Q: What does PBEsol give for AlInB$_{2}$P$_{4}$ in Pmm2?
A: The unit-cell volume is 132.7 Å³ and the number of formula units Z is 1.

Q: What does r2SCAN give for Ga$_{3}$Cr$_{6}$CN$_{2}$ in P6$_{3}$22?
A: The volume of the conventional unit cell (24 atoms) is 279.8 Å³ and the volume per atom is 11.66 Å³.

Q: What does PBEsol give for Co$_{6}$Si$_{3}$Ge in Cm?
A: The unit-cell volume is 230.6 Å³ and the number of atoms in the cell is 20.

Q: What does PBEsol give for η-Sn$_{4}$Au in Ccce?
A: The unit cell volume (Z = 4) is 496.8 Å³.

Task: estimate the r2SCAN result for NiCo$_{3}$V$_{2}$ in C2 (remark: doubtful).
Answer: cell volume 136.4 Å³ and number of atoms in the cell 12

Task: estimate the PET-OMAD-S (machine-learned potential) result for Ga$_{7}$N$_{3}$P$_{3}$As in Imm2.
Answer: cell volume (28 atoms) 453.7 Å³ and volume per atom 16.20 Å³

Task: estimate the r2SCAN result for TaVMn in Cmcm.
Answer: unit cell volume (Z = 4) 166.1 Å³

Q: What does r2SCAN give for GaInAs$_{2}$ in Cm?
A: The cell volume (16 atoms) is 408.7 Å³.

Task: estimate the r2SCAN result for PtIr$_{2}$B$_{2}$ in I4/mmm.
Answer: volume of the unit cell 116.3 Å³ and number of formula units Z 2

Task: estimate the PBEsol result for Cu$_{4}$PbBaO$_{4}$ in I$\bar{4}$m2.
Answer: cell volume (20 atoms) 307.7 Å³

Q: What does LAK give for ZrBe$_{2}$ in P6/mmm?
A: The unit-cell volume (3 atoms) is 41.91 Å³.

Q: What does r2SCAN give for Zr$_{3}$Sc$_{7}$Na$_{3}$S$_{15}$ in Cm?
A: The conventional cell volume is 1156 Å³ and the number of formula units Z is 2.

Q: What does PBEsol give for ZnSe in R3m?
A: The unit cell volume (hexagonal axes) is 670.7 Å³ and the number of formula units Z is 15.

Task: estimate the SevenNet-l3i5 (machine-learned potential) result for Ti2NbWCo4Al4 in Cm.
Answer: unit cell volume 330.3 Å³ and number of atoms in the cell 24

Q: What does r²SCAN+rVV10 give for Sc2GdSe4 in P2/m, No. 10?
A: The volume of the unit cell (7 atoms) is 170.9 Å³.

Q: What does SevenNet-0 (machine-learned potential) give for Ni$_{6}$MnV in Pmm2?
A: The cell volume is 88.67 Å³, the number of atoms in the cell is 8 and the volume per atom is 11.08 Å³.

Task: estimate the SevenNet-l3i5 (machine-learned potential) result for Nb4V2Mo3 in P-3m1.
Answer: unit-cell volume 147.9 Å³ and number of atoms in the cell 9

Task: estimate the r2SCAN result for Zn4GaAl in Pmmm.
Answer: cell volume 91.24 Å³ and number of formula units Z 1

Task: estimate the r²SCAN+rVV10 result for NiZn$_{3}$Te$_{5}$ in P3.
Answer: unit cell volume (72 atoms) 1948 Å³

Task: estimate the PET-MAD-S 1.6 (machine-learned potential) result for In$_{2}$Ni$_{3}$Ge in P6/mmm.
Answer: volume of the unit cell 96.30 Å³, number of formula units Z 1 and volume per atom 16.05 Å³

Task: estimate the HSEsol result for NaCs$_{2}$P$_{7}$ in P1.
Answer: volume of the unit cell (Z = 1) 345.3 Å³ and volume per atom 34.53 Å³

Q: What does r2SCAN give for Rh$_{6}$BaB$_{4}$ in P6/mmm?
A: The unit cell volume is 158.4 Å³ and the number of formula units Z is 1.

Task: estimate the r2SCAN result for Sc3In2AlN6 in Amm2.
Answer: volume of the conventional unit cell (24 atoms) 273.6 Å³

Task: estimate the r2SCAN result for Mn$_{2}$LaAs$_{2}$ in I4/mmm.
Answer: volume of the conventional unit cell 204.9 Å³, number of atoms in the cell 10 and volume per atom 20.49 Å³